Simulation summary

Crystal & Symmetry & Method & Remark & Result \\
\hline
orthorhombic CuMgO6Pt2 & Cmmm & r2SCAN+U & - & cell volume (Z = 2) 216.8 Å³ \\
tetragonal Au$_{4}$Ta & I4/m & AM05 & - & cell volume 168.0 Å³; number of atoms in the cell 10; volume per atom 16.80 Å³ \\
rock-salt NdTe & - & GGA-PBE & - & cell volume (8 atoms) 257.4 Å³ \\
trigonal Pt$_{2}$Sn$_{2}$S$_{7}$Se & P3m1 & PET-OMat-S+D3(BJ) (machine-learned potential) & - & cell volume (12 atoms) 240.3 Å³ \\
ZnAlNO & Pmc21 & GGA-PBEsol & - & cell volume 88.46 Å³; number of atoms in the cell 8; volume per atom 11.06 Å³ \\
orthorhombic Y$_{2}$MgO$_{4}$ & Cmce & GGA-PBEsol & - & cell volume 338.4 Å³; number of atoms in the cell 28 \\
tetragonal AlMo & P4/mmm & HSE & - & cell volume (Z = 1) 30.16 Å³; volume per atom 15.08 Å³ \\
hexagonal Al$_{2}$ScP$_{6}$ & P6/mmm & r²SCAN & - & cell volume (Z = 1) 171.3 Å³ \\
orthorhombic SnCu$_{2}$S$_{2}$Se & Cmc2$_{1}$ & r²SCAN & - & cell volume (Z = 4) 504.9 Å³ \\
monoclinic ZnAuTiSb & Cm & r2SCAN+rVV10 & - & cell volume 607.4 Å³; number of formula units Z 8 \\
rhombohedral TaO & R$\bar{3}$m & r²SCAN & - & cell volume (hexagonal axes) 65.91 Å³; number of formula units Z 3 \\
monoclinic PtSnTiSe$_{6}$ & Cm & PBE+D3(BJ) & - & cell volume 398.9 Å³; number of formula units Z 2; volume per atom 22.16 Å³ \\
cubic VNb & Pm$\bar{3}$m & revPBE & - & cell volume (Z = 1) 32.39 Å³ \\
rhombohedral AgSb$_{3}$ & R$\bar{3}$m & PET-OMAD-S (machine-learned potential) & - & cell volume (hexagonal axes) 305.6 Å³; number of atoms in the cell 12 \\
orthorhombic Zn$_{3}$PtPdNa & C222$_{1}$ & r²SCAN & - & cell volume 442.8 Å³; number of formula units Z 4 \\
tetragonal GaAlAgLiS$_{4}$ & I$\bar{4}$ & GGA-PBEsol & - & cell volume 320.8 Å³; number of atoms in the cell 16 \\
tetragonal SnCd$_{2}$GeP$_{4}$ & I$\bar{4}$ & PET-MAD-S 1.6 (machine-learned potential) & - & cell volume 383.7 Å³; number of atoms in the cell 16 \\
Sc2AgAl & P4/mmm & HSE & - & cell volume 79.69 Å³; number of formula units Z 1 \\
monoclinic SnPb$_{3}$I$_{8}$ & P2/m & PBE+D3(BJ) & - & cell volume (12 atoms) 501.6 Å³; volume per atom 41.80 Å³ \\
monoclinic Y$_{3}$C$_{3}$SCl & C2/m & r2SCAN+rVV10 & - & cell volume (32 atoms) 571.5 Å³ \\
orthorhombic GeSc$_{2}$Se$_{2}$Te$_{2}$ & Imm2 & r²SCAN & - & cell volume 372.2 Å³; number of atoms in the cell 14 \\
RuCo4Ga3 & P4/mmm & PET-OMat-S (machine-learned potential) & - & cell volume 96.50 Å³; number of atoms in the cell 8 \\
Li4InBr5 & P3m1 & r2SCAN+rVV10 & - & cell volume 547.8 Å³; number of atoms in the cell 20 \\
tetragonal ZnSiN$_{2}$ & I$\bar{4}$2d & GGA-PBEsol & - & cell volume (16 atoms) 163.3 Å³ \\
B2 AlCo & - & WC & - & cell volume 22.74 Å³; number of atoms in the cell 2; volume per atom 11.37 Å³ \\
monoclinic Al$_{4}$Cu$_{3}$ & C2/m & EAM (force field) & doubtful: it relaxed to a cell whose proportions differ from the given one's by over 8% & cell volume 186.6 Å³; number of formula units Z 2 \\
monoclinic SnCs$_{2}$P$_{2}$Se$_{6}$ & P2$_{1}$/c & r2SCAN+rVV10 & - & cell volume 1447 Å³; number of atoms in the cell 44; volume per atom 32.89 Å³ \\
monoclinic Al$_{5}$Ag$_{3}$ & P2/m & HSE12s+SOC & - & cell volume (8 atoms) 134.3 Å³; volume per atom 16.78 Å³ \\
tetragonal CuRhZr$_{4}$ & P4/mcc & r²SCAN & - & cell volume 234.1 Å³; number of atoms in the cell 12 \\
Ti3Cl2 & P-3m1 & rev-vdW-DF2 & - & cell volume (5 atoms) 91.05 Å³ \\
tetragonal Ga$_{2}$In$_{2}$BAs$_{5}$ & I$\bar{4}$m2 & r2SCAN+D3(BJ) & - & cell volume 452.1 Å³; number of formula units Z 2 \\
monoclinic Pt$_{3}$PdS$_{3}$Te & Pm & GGA-PBEsol & - & cell volume (8 atoms) 161.1 Å³; volume per atom 20.13 Å³ \\